DFT results

compound & case & functional & mean lattice thermal conductivity at 300 K by the Boltzmann equation in r2SCAN [W/(m K)] & lattice thermal conductivity in r2SCAN at 300 K in the worst direction [W/(m K)] & ratio of the best direction's lattice thermal conductivity to the worst's at 300 K by the Boltzmann equation in r2SCAN & mean width of the phonons, as a share of their frequency, at 300 K by the Boltzmann equation in r2SCAN [%] & share of the lattice thermal conductivity that is tunnelling between modes at 300 K by the Boltzmann equation in r2SCAN [%] \\
\hline
ZnRh2O4 spinel & temperature: 300 & Boltzmann equation in r2SCAN & 52.31 & 52.30 & 1.00 & 0.3 & 1 \\